Ti2Fe2GeAs (space group Pmc21) was studied in r2SCAN, where its calculated band-gap energy equals 0.00 eV.

When ZnS (P63mc) is measured, the band gap is 3.85 eV (4H). Within HSE06@PBE, 4H-ZnS (space group P63mc) is found to have a calculated band-gap energy of 3.45 eV.

Within PBE, SrGaAl2Si (space group P-3m1) (+2% uniaxial strain along [1-100]) is found to have a calculated band-gap energy of 0.00 eV.

Mg2ZnO3 (magnesium zinc oxide) (space group P-3m1) (uniaxial [0001] strain of -0.5%) was studied in HSE06, where its calculated band-gap energy equals 4.98 eV.

CaInBr3 (calcium indium bromide) (space group Cmcm) was studied in HSE06, where its calculated band-gap energy equals 3.75 eV.

In experiments on ZnO (wurtzite, P63mc) at ambient pressure, the band gap is 3.37 eV (bulk). Within HSE06@PBE, rock-salt ZnO (space group Fm-3m) (at 6 GPa) is found to have a calculated band-gap energy of 2.91 eV.

Within PBE, PrBi2O4I (space group P4/mmm) (remark: 4f levels left out) is found to have a calculated band-gap energy of 1.21 eV.

In the lab, CuI (F-43m) shows a band gap of 2.94 eV (300 K, direct). Within HSE06, zinc-blende copper monoiodide is found to have a calculated band-gap energy of 2.71 eV.

CaC2 (calcium dicarbide) (space group I4/mmm) (external pressure of 15 GPa) was studied in GW (G0W0 from PBE), where its calculated band-gap energy equals 1.90 eV.

Experimentally, unstrained SiC (2H, P63mc) has a band gap of 3.2 eV. wurtzite carborundum ((0001) biaxial strain, ε_∥ = +3%, ε_⊥ = 0) was studied in r2SCAN+D4, where its calculated band-gap energy equals 2.81 eV.

Within HSE06, Na2NiAs2 (sodium nickel arsenide) (space group Cmcm) is found to have a calculated band-gap energy of 0.68 eV.

Cd3ZnSe2Te2 (space group P3m1) was studied in HSE06@PBE, where its calculated band-gap energy equals 0.92 eV.

Within HSE06, TlAsF6 (thallium(I) hexafluoroarsenate) (space group Fm-3m) is found to have a calculated band-gap energy of 6.13 eV.

Within r2SCAN, KCuS2 (potassium copper sulfide) (space group C2/c) is found to have a calculated band-gap energy of 1.50 eV.

Experimentally, CsCl (CsCl type, Pm-3m) has a band gap of 8.3 eV (mostly low-temperature values). Within HSE06, rock-salt CsCl (space group Fm-3m) is found to have a calculated band-gap energy of 6.17 eV.

EuGa2 (space group Cmmm) was studied in r2SCAN, where its calculated band-gap energy equals 0.00 eV.

Within HSE06, tetragonal LaOCl (space group P4/nmm) is found to have a calculated band-gap energy of 5.62 eV.

Experimentally, SbCuS2 (phase not stated) has a band gap of 1.55 eV (300 K, indirect, optical absorption). Within PBE, SbCuS2 (space group P3m1) is found to have a calculated band-gap energy of 0.33 eV.

β-sodium azide (initial space group R3m) was studied in rSCAN, where its calculated band-gap energy equals 4.40 eV.

Within r2SCAN+U, KCuMn2O6 (potassium copper manganese oxide) (space group Cmcm) is found to have a calculated band-gap energy of 1.56 eV.

Ga3PAs2 (space group P3m1) was studied in WC, where its calculated band-gap energy equals 0.66 eV.

Cr2O4(OH)·H2O (space group P1) was studied in HSE06, where its calculated band-gap energy equals 2.57 eV.

Within PW91, ZrVB2 (zirconium vanadium boride) (space group P4/mmm) (lattice fixed to that of ZrVC2) is found to have a calculated band-gap energy of 0.00 eV.

Within PBEsol, HfNbC (hafnium niobium carbide) (space group R3m) is found to have a calculated band-gap energy of 0.00 eV.

Within HSE06@PBE, chalcopyrite GaAlN2 is found to have a calculated band-gap energy of 4.24 eV.

PbGe2Se3 (space group Cmc21) was studied in optB88-vdW, where its calculated band-gap energy equals 0.84 eV.

Au2GeS3 (space group Cmc21) was studied in HSE06, where its calculated band-gap energy equals 1.78 eV.

Within r2SCAN, URhPtSi2 (uranium rhodium platinum silicide) (space group P4/nmm) is found to have a calculated band-gap energy of 0.00 eV.

Rb2NaTlF6 (space group Fm-3m) was studied in HSE06, where its calculated band-gap energy equals 5.73 eV.

Within r2SCAN, Li2Al2Si3O10 (space group P3121) is found to have a calculated band-gap energy of 5.58 eV.

Within r2SCAN, ZrAsTe (space group Immm) is found to have a calculated band-gap energy of 0.00 eV.

In the lab, Pd (Fm-3m) at ambient pressure shows a band gap of 0 eV (a metal, no gap). Within LDA, face-centered cubic palladium (external pressure of 5 GPa) is found to have a calculated band-gap energy of 0.00 eV.